Calculations on ZrTi2Pd4Sb4 [I-42m] with r²SCAN yield a theoretical direct band gap with SOC of 1.02 eV.
Calculations on monoclinic Pb2Nb2O15Se4 [C2/c, monoclinic] with r²SCAN yield a theoretical direct band gap with SOC of 3.05 eV.
With r²SCAN, we obtain for K2Sn(BO3)2 [R-3m] a theoretical direct band gap with SOC of 3.17 eV.
Calculations on Ca3MgI2Br6 [C2/m] with r2SCAN+rVV10 yield a theoretical direct band gap with SOC of 3.84 eV.
With r²SCAN, we obtain for cubic RhSbTe [P2_13, cubic] a theoretical direct band gap with SOC of 0.75 eV.